Computed values

At the DFT-r2SCAN level, trigonal lithium indium telluride (#164) (+1.5% uniaxial strain along [11-20], other dimensions held) (remark: without LO-TO splitting) shows a maximum zone-center phonon frequency (no LO-TO splitting) of 232 cm-1.
At the rVV10 level, tetragonal SrSb₄O₆Br₂ (#139) (remark: without LO-TO splitting) shows a maximum zone-center phonon frequency (no LO-TO splitting) of 472 cm-1.
According to PET-OMat-S (machine-learned potential), HfZrCSb (P-6m2) (remark: without LO-TO splitting) has a maximum zone-center phonon frequency (no LO-TO splitting) of 545 cm-1.
According to DFT-r2SCAN, orthorhombic CuScSnSe₂S (#63) (remark: has imaginary modes; without LO-TO splitting) has a maximum zone-center phonon frequency (no LO-TO splitting) of 271 cm-1.
At the PET-OMat-S (machine-learned potential) level, WCuNi6 (P4/mmm) (remark: without LO-TO splitting) shows a maximum zone-center phonon frequency (no LO-TO splitting) of 276 cm-1.
At the DFT-r2SCAN level, trigonal PdSb₂O₆ (#162) (remark: without LO-TO splitting) shows a maximum zone-center phonon frequency (no LO-TO splitting) of 662 cm-1.
According to DFT (LDA), orthorhombic Pb₃Ge₅ (#25) (remark: without LO-TO splitting) has a maximum zone-center phonon frequency (no LO-TO splitting) of 249 cm-1.
According to DFT-r2SCAN, monoclinic AlNb(PO₄)₂(SO₄) (#9) (remark: without LO-TO splitting) has a maximum zone-center phonon frequency (no LO-TO splitting) of 1358 cm-1.
At the DFT-r2SCAN level, schiavinatoite (BNbO₄) (remark: without LO-TO splitting) shows a maximum zone-center phonon frequency (no LO-TO splitting) of 986 cm-1.
At the PET-OMAD-S (machine-learned potential) level, rhombohedral Sr₂SeTe (#166) (remark: without LO-TO splitting) shows a maximum zone-center phonon frequency (no LO-TO splitting) of 155 cm-1.
At the DFT-PBEsol level, tetragonal RaAuSeF (#129) (on the lattice of RaAuSF) (remark: without LO-TO splitting) shows a maximum zone-center phonon frequency (no LO-TO splitting) of 270 cm-1.
According to DFT-r2SCAN, Bi2Ru2O7 (Fd-3m) (remark: has imaginary modes; without LO-TO splitting) has a maximum zone-center phonon frequency (no LO-TO splitting) of 664 cm-1.
According to DFT-PBEsol, Ta2S5 (Cmmm) (remark: without LO-TO splitting) has a maximum zone-center phonon frequency (no LO-TO splitting) of 421 cm-1.
At the AM05 level, antiperovskite Sr₃PbO (#221) (+2% biaxial strain in the (110) plane, other dimensions held) (remark: without LO-TO splitting) shows a maximum zone-center phonon frequency (no LO-TO splitting) of 235 cm-1.
At the DFT-r2SCAN level, rhombohedral Ba₄Ir₃NbO₁₂ (#166) (remark: without LO-TO splitting) shows a maximum zone-center phonon frequency (no LO-TO splitting) of 791 cm-1.
At the DFT-r2SCAN level, tetragonal iron trialuminide (#136) (remark: without LO-TO splitting) shows a maximum zone-center phonon frequency (no LO-TO splitting) of 445 cm-1.
According to DFT-r2SCAN, tetragonal KPt₂As₂ (#139) (remark: without LO-TO splitting) has a maximum zone-center phonon frequency (no LO-TO splitting) of 193 cm-1.
At the DFT-HSE06 level, triclinic Cu₂InGaTe₂Se₂ (#1) (remark: without LO-TO splitting) shows a maximum zone-center phonon frequency (no LO-TO splitting) of 229 cm-1.
According to rev-vdW-DF2, LiSbO2 (P4/nmm) (remark: without LO-TO splitting) has a maximum zone-center phonon frequency (no LO-TO splitting) of 743 cm-1.
According to r²SCAN+D3(BJ), monoclinic Mo₂SeTe₃ (#6) (-1.5% uniaxial strain along [100]) (remark: without LO-TO splitting) has a maximum zone-center phonon frequency (no LO-TO splitting) of 317 cm-1.
According to MACE-MPA-0 (machine-learned potential), orthorhombic Y₂Co₄AlGa₃ (#38) (remark: without LO-TO splitting) has a maximum zone-center phonon frequency (no LO-TO splitting) of 349 cm-1.
At the DFT-r2SCAN level, tetragonal TiNbAl₂ (#123) (remark: without LO-TO splitting) shows a maximum zone-center phonon frequency (no LO-TO splitting) of 329 cm-1.
At the DFT-r2SCAN level, trigonal strontium zinc niobate (#164) (remark: has imaginary modes; without LO-TO splitting) shows a maximum zone-center phonon frequency (no LO-TO splitting) of 848 cm-1.
According to DFT-r2SCAN, monoclinic ScSi₄B₁₈C (#12) (remark: without LO-TO splitting) has a maximum zone-center phonon frequency (no LO-TO splitting) of 1125 cm-1.